Task: estimate the RPBE+D3 result for In2GaAlSe6 in P-6m2.
Answer: volume of the conventional unit cell (10 atoms) 252.4 Å³

Task: estimate the DFT (LDA) result for L12 Ni<sub>3</sub>Fe.
Answer: volume of the conventional unit cell (4 atoms) 41.02 Å³

Q: What does DFT-PBEsol give for SrYRu2Si2 in P4mm?
A: The volume of the conventional unit cell is 124.5 Å³, the number of formula units Z is 1 and the volume per atom is 20.75 Å³.

Task: estimate the DFT-r2SCAN result for Ge6 Si1 Sn5 in P3m1.
Answer: volume of the conventional unit cell 330.0 Å³ and number of formula units Z 1